1. Al4PdNi2Co in R-3m, No. 166: r2SCAN meta-GGA net magnetization 0.0 μB/atom
2. Cu4YP3 in P4/mmm, No. 123: r2SCAN meta-GGA Fermi-level density of states 0.14 per eV per atom
3. EuHP4O12 in P-1: r2SCAN meta-GGA net magnetization 0.3 μB/atom
4. C2H3P in Cmc2_1, No. 36, with the lattice vectors of C2H3As: HSE06+D3 theoretical band gap Eg 4.8 eV
5. PdNiSe3 in P2_1/m, No. 11: r2SCAN meta-GGA resistivity × MFP, worst axis 46.9 ×10⁻¹⁶ Ω m²
6. Ti3Mg2O8 in P6_3mc, No. 186, O self-interstitial: r²SCAN with HSE06 band edges (remark: further charges may be stable) zero-phonon line energy E_ZPL for capture of an electron by the defect with charge +1 2.74 eV, reorganisation energy λ for electron capture by a centre of charge +1 1.43 eV, average phonon energy for electron capture in charge state +1 79 meV, free-to-bound emission peak (radiative electron capture, initial q = +1) 1.31 eV, PL FWHM (300 K, electron capture, initial charge +1) 0.83 eV
7. La2NbIr4Si3 in P-4m2: r2SCAN meta-GGA Bader partial charge averaged over La sites 1.58 e, Bader partial charge averaged over Nb sites 1.20 e, Bader partial charge averaged over Ir sites -1.56 e, Bader partial charge averaged over Si sites 0.64 e
8. AuNi4La2Si3 in P-4m2, No. 115: r2SCAN meta-GGA density of states at the Fermi level with spin-orbit coupling 0.69 per eV per atom